[PBEsol] Al₅In₃P₂As₂Sb₄ (Cm): unit cell volume (32 atoms) = 864.0 Å³
[r2SCAN+rVV10] C₄H₈MgN₂O₈S (P1̄): unit cell volume (Z = 2) = 483.4 Å³
[r2SCAN+rVV10] LiTl2PaS4 (P2/m): unit cell volume (Z = 1) = 196.5 Å³
[r2SCAN] Sc₂GeSe (Pmmm): unit cell volume = 82.86 Å³, number of formula units Z = 1